First-principles data

Crystal	Symmetry	Case	Method	Remark	Result
GdPtGe2	Immm	-	DFT-r2SCAN	-	nearest-neighbour Ge–Ge distance 2.40 Å; nearest-neighbour Pt–Ge distance 2.49 Å; nearest-neighbour Gd–Ge distance 3.01 Å
LaIr3Al5	Pnma	-	DFT-r2SCAN	-	La-site Vzz 7.55 ×10²¹ V/m²; La quadrupolar asymmetry parameter ηQ 0.90; absolute value of eQV_zz/h at the lanthanum nucleus 37.6 MHz; frequency of the uppermost La NQR line 7.36 MHz
Cd4SnGeO8	C2/m	+1% biaxial strain in the (010) plane	HSE12	-	calculated band gap 2.34 eV
AgVO3	R-3	-	DFT-HSE06	-	calculated smallest direct band-gap energy Eg,dir 2.78 eV; calculated Eg (with SOC) 2.64 eV
Cd2BeO3	Cmc21	vacancy on the Be sublattice	r²SCAN with HSE06 band edges	further charges may be stable	ε(+2/0) − Ev 0.82 eV; Ec − ε(+2/0) 1.33 eV; ε(0/−2) − Ev 1.58 eV; Ec − ε(0/−2) 0.57 eV
In2Ti2O7	C2/m	Nb substituting for Ti	DD-RSH-CAM	further charges may be stable	ε(+1/0) − Ev 5.08 eV; Ec − ε(+1/0) 1.07 eV
YZr2Rh2	I4/mmm	-	DFT-r2SCAN	-	Y-site Vzz 2.36 ×10²¹ V/m²; Y quadrupolar asymmetry parameter ηQ 0.00; Zr-site Vzz 7.98 ×10²¹ V/m²; Zr quadrupolar asymmetry parameter ηQ 0.00; absolute value of eQV_zz/h at the zirconium nucleus 34.0 MHz; frequency of the uppermost Zr NQR line 10.2 MHz
Ag4Al3	C2/m	(100) slab, 11.0 Å film	DFT-HSE06	-	calculated band gap 0.00 eV
CaPdCuAl	R3m	-	DFT-r2SCAN	-	Ca-site Vzz -3.49 ×10²¹ V/m²; Ca quadrupolar asymmetry parameter ηQ 0.00; absolute value of eQV_zz/h at the calcium nucleus 3.45 MHz; frequency of the uppermost Ca NQR line 0.738 MHz; Pd-site Vzz 8.96 ×10²¹ V/m²; Pd quadrupolar asymmetry parameter ηQ 0.00
HgO	R3m	on the lattice of CdO	PET-OMAD-S (machine-learned potential)	-	lowest q = 0 optical phonon frequency ν_opt (minus sign if imaginary) -28.20 cm⁻¹
K2NbF7	P21/c	-	DFT-r2SCAN	-	phonon free energy Fph(50 K) 49 meV per atom; phonon free energy Fph(100 K) 46 meV per atom; phonon free energy Fph(200 K) 30 meV per atom; phonon free energy Fph(298 K) 6 meV per atom; phonon free energy Fph(600 K) -107 meV per atom; phonon free energy Fph(1000 K) -315 meV per atom
C15 NdPt2(100) on NaCl-type ThGe(100)	-	-	r²SCAN+rVV10	-	work per unit area to separate the interface into two free surfaces 2.50 J m⁻²; shortest interfacial contact distance 2.53 Å; ΔΦ (NdPt2 relative to ThGe) 0.45 eV